DyHfB$_{4}$ [P6/mmm] by r2SCAN => unit-cell volume 65.34 Å³, number of formula units Z 1
Mg$_{3}$InSn$_{4}$ [Pmmm] by r2SCAN => unit cell volume 193.8 Å³, number of atoms in the cell 8